DFT results

| Compound | Symmetry | System | Functional | Remark | Result | experiment |
|---|---|---|---|---|---|---|
| KNaSmTaO5 | P4/nmm | - | HSE06 | - | electronic permittivity 3.11; refractive index 1.76; birefringence 0.043; reflectance below the gap 0.076; electronic polarisability 13.1 Å³ per formula unit | - |
| AgInGeS4 | I-4 | - | HSE06 | - | electronic permittivity 5.38; refractive index 2.32; birefringence 0.003; reflectance below the gap 0.158; electronic polarisability 24.0 Å³ per formula unit | - |
| Sn3W(PO4)6 | R3 | - | HSE06 | - | electronic permittivity 2.82; refractive index 1.68; birefringence 0.013; reflectance below the gap 0.064; electronic polarisability 42.3 Å³ per formula unit | - |
| Mn2(HPO3)F2 | Pnma | - | r²SCAN+U and HSE06 | - | electronic permittivity 2.63; ionic permittivity 4.37; refractive index 1.62; birefringence 0.039; reflectance below the gap 0.056; electronic polarisability 9.01 Å³ per formula unit | - |
| BaZn3(CO3)4 | R32 | - | r2SCAN | has imaginary modes | electronic permittivity 3.06; refractive index 1.75; birefringence 0.187; reflectance below the gap 0.074; electronic polarisability 21.3 Å³ per formula unit; highest polar longitudinal frequency 1608 cm-1 | - |
| Sr3LaCo2O8 | Cm | - | r²SCAN+U and PBEsol+U | has imaginary modes | electronic permittivity 10.3; refractive index 3.22; birefringence 0.846; reflectance below the gap 0.276; electronic polarisability 32.8 Å³ per formula unit; highest polar longitudinal frequency 650 cm-1 | - |
| Na2CoS2 | Ibam | - | HSE06 | - | electronic permittivity 4.29; refractive index 2.07; birefringence 0.303; reflectance below the gap 0.122; electronic polarisability 12.6 Å³ per formula unit | - |
| ZnIn2SnF6 | R-3 | - | r2SCAN | has imaginary modes | electronic permittivity 4.98; refractive index 2.23; birefringence 0.704; reflectance below the gap 0.145; electronic polarisability 21.8 Å³ per formula unit; highest polar longitudinal frequency 367 cm-1 | - |
| anatase TiO2 | I41/amd | - | HSE06 | - | electronic permittivity 5.32; refractive index 2.31; birefringence 0.065; reflectance below the gap 0.156; electronic polarisability 4.82 Å³ per formula unit | electronic permittivity 6.25 (anatase, single crystal, from square of refractive index), refractive index 2.5 (anatase, rounded value), size of the birefringence 0.07 (anatase, single crystal, at 589 nm) |
| Hg2Nb2O7 | Fd-3m | - | r²SCANh | - | electronic permittivity 6.22; lowest optical vibration at Γ -113 cm⁻¹; highest vibration at Γ, with the longitudinal shift 891 cm⁻¹ | - |
| 8H-barium manganite | P63/mmc | - | r²SCAN+U and HSE06 | - | electronic permittivity 5.04; ionic permittivity 18.0; refractive index 2.25; birefringence 0.377; reflectance below the gap 0.147; electronic polarisability 9.01 Å³ per formula unit | - |
| tetragonal yttrium oxyfluoride | - | - | HSE06 | - | electronic permittivity 3.03; refractive index 1.74; birefringence 0.084; reflectance below the gap 0.073; electronic polarisability 3.96 Å³ per formula unit | refractive index 1.728 (tetragonal, at 589 nm, middle principal value) |
| ScAlCO | P63mc | - | r2SCAN | - | electronic permittivity 7.02; ionic permittivity 12.1; refractive index 2.65; birefringence 0.400; reflectance below the gap 0.204; electronic polarisability 7.39 Å³ per formula unit | - |
| PtSeS | P3m1 | - | r²SCAN and r²SCAN+rVV10 | - | electronic permittivity 18.8; ionic permittivity 1.64; refractive index 4.34; birefringence 0.930; reflectance below the gap 0.391; electronic polarisability 12.1 Å³ per formula unit | - |
| LaBiO3 | C2/c | - | HSE06 | - | electronic permittivity 3.93; refractive index 1.98; birefringence 0.097; reflectance below the gap 0.108; electronic polarisability 11.3 Å³ per formula unit | - |
| Y2FeSbO7 | Imma | - | r²SCAN+U and HSE06 | - | electronic permittivity 4.20; ionic permittivity 17.6; refractive index 2.05; birefringence 0.077; reflectance below the gap 0.118; electronic polarisability 16.5 Å³ per formula unit | - |
| chalcopyrite cadmium tin phosphide | I-42d | r2SCAN+rVV10 optimized structure | r²SCAN+rVV10 with independent particles and r²SCAN+rVV10's gap | - | electronic permittivity 11.0 | electronic permittivity 10 (chalcopyrite) |
| KLiN2H4S2O6 | P21 | - | r2SCAN | - | electronic permittivity 2.25; ionic permittivity 2.54; refractive index 1.50; birefringence 0.007; reflectance below the gap 0.040; electronic polarisability 13.1 Å³ per formula unit | - |
| thortveitite-type Cd2As2O7 | C2/m | - | r2SCAN | has imaginary modes | electronic permittivity 3.42; refractive index 1.85; birefringence 0.047; reflectance below the gap 0.089; electronic polarisability 16.1 Å³ per formula unit; highest polar longitudinal frequency 990 cm-1 | - |
| Nd(HF)(BF4)2F | P21/m | - | HSE06 | - | electronic permittivity 1.95; refractive index 1.39; birefringence 0.007; reflectance below the gap 0.027; electronic polarisability 9.64 Å³ per formula unit | - |
| NaMg(SO4)F·2H2O | P21/m | - | HSE06 | - | electronic permittivity 2.19; refractive index 1.48; birefringence 0.022; reflectance below the gap 0.037; electronic polarisability 9.15 Å³ per formula unit | refractive index 1.5 (uklonskovite, at 589 nm, greatest principal value) |
| Mg3Sn(CO3)4 | R32 | - | HSE06 | - | electronic permittivity 3.00; refractive index 1.73; birefringence 0.197; reflectance below the gap 0.072; electronic polarisability 20.0 Å³ per formula unit | - |
| NaFeZr2F11 | C2/m | - | HSE06 | - | electronic permittivity 2.14; refractive index 1.46; birefringence 0.017; reflectance below the gap 0.035; electronic polarisability 14.3 Å³ per formula unit | - |
| delafossite-type NdCuO2 | - | - | HSE06 | - | electronic permittivity 4.08; refractive index 2.02; birefringence 0.134; reflectance below the gap 0.114; electronic polarisability 8.34 Å³ per formula unit | - |